DFT-r2SCAN predicts that hexagonal Y2Co2I (space group P-6m2) (remark: the magnetic order is undecided) has a net moment per formula unit of 2.81 μB. DFT-HSE06 predicts that hexagonal V2MoS6 (space group P-6m2) (remark: another spin order may be lower) has a net magnetic moment per f.u. of 2.00 μ_B. DFT-r2SCAN predicts that CuZrTaS5 (space group Cmc21) has a net moment per formula unit of 0.00 μB. DFT-r2SCAN gives orthorhombic BaSrAl2Si2 (space group Pmm2) a total magnetic moment of 0.00 μB per formula unit.